At the r2SCAN level, RaY2Si2S8 (Cc, no. 9) shows a volume of the unit cell of 1265 Å³, a number of atoms in the cell of 52 and a volume per atom of 24.32 Å³.
According to SevenNet-l3i5 (machine-learned potential), Zr2Cr2CN3 (Imm2, no. 44) has a unit cell volume (16 atoms) of 172.6 Å³.
At the PET-OMat-S (machine-learned potential) level, ordered Ga0.5Al0.5Sb (P-4m2, no. 115) shows a conventional cell volume (4 atoms) of 120.5 Å³.
At the PBEsol level, NaLiCl2 (P4/mmm) shows a cell volume of 77.32 Å³ and a number of atoms in the cell of 4.
At the PBEsol level, Sc2Zr2FeRuCo2 (I4mm, no. 107) shows a cell volume V of 246.4 Å³, a number of atoms in the cell of 16 and a volume per atom of 15.40 Å³.
At the r2SCAN+rVV10 level, RbAlTe2 (I4/mcm) shows a cell volume (Z = 4) of 539.2 Å³ and a volume per atom of 33.70 Å³.
At the r2SCAN+rVV10 level, Sn2MoO7 (P-1, no. 2) shows a unit cell volume (Z = 2) of 235.4 Å³.
According to PBEsol, MgZn4Te5 (I-4) has a volume of the conventional unit cell of 578.9 Å³ and a number of atoms in the cell of 20.
At the r2SCAN level, pyrite-type ruthenium disulfide (Pa-3, no. 205) shows a unit cell volume of 178.7 Å³, a number of atoms in the cell of 12 and a volume per atom of 14.89 Å³.
At the r2SCAN+rVV10 level, Ba3Ge2O4 (R-3m, no. 166) shows a cell volume (hexagonal axes) of 554.0 Å³ and a number of formula units Z of 3.
According to MACE-MPA-0 (machine-learned potential), La3RuAl2O9 (P4/mmm, no. 123) has a unit cell volume (15 atoms) of 174.1 Å³.
At the PBE+D3(BJ) level, LaScTe3 (P3m1, no. 156) shows a volume of the conventional unit cell (5 atoms) of 189.3 Å³.